{"compound": "K2Bi4O11", "space_group": "R-3c", "method": "r2SCAN", "unit-cell volume (hexagonal axes, Z = 6) [Å³]": 1454}
{"compound": "Cu6BiAsS8", "space_group": "F-43m", "method": "r2SCAN", "unit-cell volume (64 atoms) [Å³]": 1233}
{"compound": "MgAuF4", "space_group": "P21/c", "method": "SevenNet-l3i5 (machine-learned potential)", "unit-cell volume [Å³]": 162.5, "number of formula units Z": 2, "volume per atom [Å³]": 13.54}
{"compound": "TiPt2", "space_group": "I4/mmm", "method": "PBEsol", "unit-cell volume [Å³]": 91.73, "number of atoms in the cell": 6}
{"compound": "LuTaN2", "space_group": "P63/mmc", "method": "r2SCAN", "unit-cell volume [Å³]": 92.80, "number of atoms in the cell": 8}
{"compound": "C12H8F2N2O2", "space_group": "P-1", "method": "r2SCAN+rVV10", "unit-cell volume (Z = 2) [Å³]": 497.6, "volume per atom [Å³]": 9.570}
{"compound": "Cu3Bi2", "space_group": "P-3m1", "method": "PET-OMAD-S (machine-learned potential)", "unit-cell volume [Å³]": 98.76, "number of formula units Z": 1}
{"compound": "R8 Ge", "space_group": "R-3", "method": "PET-OMAD-S (machine-learned potential)", "unit-cell volume (hexagonal axes) [Å³]": 489.4, "number of atoms in the cell": 24}